{"compound": "Ba3Ru2ZnO9", "space_group": "P-3m1", "method": "r2SCAN", "unit cell volume [Å³]": 194.4, "number of atoms in the cell": 15, "volume per atom [Å³]": 12.96}
{"compound": "BaMg2O3", "space_group": "Immm", "method": "r2SCAN", "unit cell volume (Z = 2) [Å³]": 158.6}
{"compound": "Rh5InAl4", "space_group": "P4/mmm", "method": "r2SCAN", "unit cell volume [Å³]": 138.7, "number of formula units Z": 1}
{"compound": "MnSn2Br6", "space_group": "C2/m", "method": "r2SCAN+rVV10", "unit cell volume [Å³]": 530.6, "number of atoms in the cell": 18}
{"compound": "PdAuIn", "space_group": "Imma", "method": "r2SCAN", "unit cell volume (Z = 4) [Å³]": 250.0}
{"compound": "LiHfRhSi", "space_group": "F-43m", "method": "PET-MAD-S 1.6 (machine-learned potential)", "unit cell volume (Z = 4) [Å³]": 230.1}
{"compound": "SnHf3O8", "space_group": "P3m1", "method": "CHGNet 0.3.0+D3(BJ) (machine-learned potential)", "unit cell volume [Å³]": 359.4, "number of atoms in the cell": 12}
{"compound": "InSnSb2", "space_group": "R-3m", "method": "HISS", "unit cell volume (hexagonal axes) [Å³]": 335.1, "number of formula units Z": 3, "volume per atom [Å³]": 27.93}
{"compound": "Be2CuAlTe4", "space_group": "I-42m", "method": "r2SCAN", "unit cell volume (16 atoms) [Å³]": 400.5}
{"compound": "MgScAlHfN4", "space_group": "P2/m", "method": "HSE06", "unit cell volume [Å³]": 82.82, "number of formula units Z": 1, "volume per atom [Å³]": 10.35}
{"compound": "Ba4Cu3Ge20 clathrate", "method": "revTPSS", "unit cell volume (54 atoms) [Å³]": 1201, "volume per atom [Å³]": 22.24}
{"compound": "Pt2Co3Ge2Si3", "space_group": "P3m1", "method": "PBEsol", "unit cell volume [Å³]": 148.5, "number of formula units Z": 1}